DFT results

| formula | space group | system | method | result |
|---|---|---|---|---|
| C12H10Cl2HgN4 | P-1 | - | r2SCAN+rVV10 | number of electrons in occupied 1s states per H atom 0.7; occupied H 1s band center relative to the valence band maximum -5.48 eV; number of electrons in occupied 3p states per Cl atom 5.6; occupied Cl 3p band center relative to the valence band maximum -1.38 eV |
| tetragonal TaPO5 | No. 129 | neutral tantalum vacancy, 28-atom supercell, elemental reference states | r2SCAN meta-GGA | defect formation enthalpy ΔH_f 20.47 eV |
| orthorhombic magnesium cadmium tin oxide MgCdSnO4 | No. 74 | - | r2SCAN meta-GGA | Sn–O nearest-neighbor distance 2.03 angstrom; Mg–O nearest-neighbor distance 2.10 angstrom; Cd–O nearest-neighbor distance 2.15 angstrom |
| monoclinic ordered Ga0.375Al0.625As | No. 8 | +2.25% [001] uniaxial strain | r2SCAN meta-GGA | largest Al–ligand distance in the first coordination shell 2.483 angstrom |